DFT results

Q: What does r2SCAN give for Sr₂Ir₃Al₉ (Cmcm, no. 63)?
A: The reflectance (λ = 450 nm) is 46 %, the reflectance (λ = 550 nm) is 42 %, the reflectance (λ = 633 nm) is 41 % and the reflectance (λ = 650 nm) is 41 %.

Q: What does r2SCAN give for SrHf₂S₄ (Cmcm, no. 63)?
A: The reflectance (λ = 450 nm) is 23 %, the reflectance (λ = 550 nm) is 26 %, the reflectance (λ = 633 nm) is 23 % and the reflectance (λ = 650 nm) is 24 %.

Q: What does r2SCAN give for BaYAuSi₃ (Fmmm, no. 69)?
A: The reflectance (λ = 450 nm) is 46 %, the reflectance (λ = 550 nm) is 48 %, the reflectance (λ = 633 nm) is 45 % and the reflectance (λ = 650 nm) is 45 %.

Task: estimate the r2SCAN result for FeRh₂ (P3̄m1, no. 164).
Answer: reflectance (λ = 450 nm) 73 %, reflectance (λ = 550 nm) 70 %, reflectance (λ = 633 nm) 73 % and reflectance (λ = 650 nm) 73 %

Q: What does r2SCAN give for SrIrAl₄Si₂ (P4/mmm, no. 123)?
A: The reflectance (λ = 450 nm) is 47 %, the reflectance (λ = 550 nm) is 49 %, the reflectance (λ = 633 nm) is 47 % and the reflectance (λ = 650 nm) is 47 %.

Task: estimate the r2SCAN result for BaLa₂Ag₂Sn₂ (R3̄m, no. 166).
Answer: reflectance (λ = 450 nm) 57 %, reflectance (λ = 550 nm) 56 %, reflectance (λ = 633 nm) 55 % and reflectance (λ = 650 nm) 55 %

Q: What does r2SCAN give for Mg₅Rh₄Au (P4/mmm, no. 123)?
A: The reflectance (λ = 450 nm) is 59 %, the reflectance (λ = 550 nm) is 61 %, the reflectance (λ = 633 nm) is 64 % and the reflectance (λ = 650 nm) is 64 %.

Q: What does r2SCAN give for NiPt (I4/mmm)?
A: The reflectance (λ = 450 nm) is 66 %, the reflectance (λ = 550 nm) is 69 %, the reflectance (λ = 633 nm) is 74 % and the reflectance (λ = 650 nm) is 74 %.